| Crystal | Space group | System | Method | Remark | Result |
|---|---|---|---|---|---|
| cobalt monoboride | Pnma, No. 62 | single sulfur impurity atom | r²SCAN | it replaces B | enthalpy of solution at saturation 3.55 eV; volume change 6.7 Å³ per solute atom |
| Ca<sub>3</sub>In<sub>2</sub>Sn<sub>4</sub> | C2/m, No. 12 | - | r²SCAN | - | calculated VBM–CBM gap 0.0 eV |
| Nb<sub>3</sub>Au(110) | P4/mmm, No. 123 | d<sub>slab</sub> = 11.9 Å | HSE | doubtful: it includes the strain energy of another functional's geometry | γ<sub>surf</sub> 2.0 J m-2 |
| CaAg<sub>2</sub>CrF<sub>8</sub> | P2/m, No. 10 | - | r2SCAN+U | - | B/G 2.14; longitudinal acoustic velocity 3.35 km s⁻¹; shear wave velocity 1.80 km s⁻¹; average sound speed v<sub>avg</sub> 2.01 km s⁻¹; Debye temperature 247 K; minimal lattice thermal conductivity (k<sub>min</sub>) 0.66 W m⁻¹ K⁻¹ |
| CoTeO<sub>4</sub> | P2/m, No. 10 | - | r2SCAN+U+rVV10 | - | absolute local spin moment on Co including SOC 2.59 Bohr magnetons |
| Na<sub>2</sub>TlPmI<sub>6</sub> | R3, No. 146 | - | r2SCAN+rVV10 | - | average volume per atom 41 Å³ per atom |
| TlBi2SbTe2I6 | C2 | - | r2SCAN+rVV10 | - | bulk modulus K 11 GPa |
| MgCdSe2 | Pmn21 | - | HSE | - | heat of formation -1.0 eV/atom |